DFT results

compound  symmetry  functional  result
Ba2SrLu2O5Te  I4/mmm  BEEF-vdW  calculated band-gap energy 2.42 eV
TiMn4S8  R-3m  DFT (r2SCAN)  DOS(EF) 0.40 per eV per atom
ordered Cd0.5Zn0.5S  P3m1  DFT (r2SCAN)  average Bader volume per Cd atom 19.7 Å^3; average Bader volume per Zn atom 13.9 Å^3; average Bader volume per S atom 27.9 Å^3
SrO(100)/SrCaGe(001) heterostructure  -  r2SCAN+rVV10 with HSE06 band edges  hole barrier from SrO into SrCaGe -3.58 eV; electron barrier from SrCaGe into SrO 0.337 eV